Calculated properties

We ran r²SCAN shifted to the HSE06 gap on Rb2Li2SrF7 (space group C2/m) and found that its 589 nm refractive index for polarization 40° off the c-axis is 0.33, its refractive index along the b axis at 589 nm is 1.26 and its refractive index at 589 nm in a direction 48° from the a axis is 1.35. When the HfTi5N5(131) surface (space group Cm) (slab: large) is calculated with r²SCAN, the DFT-r2SCAN adsorption energy of atomic fluorine is -2.314 eV.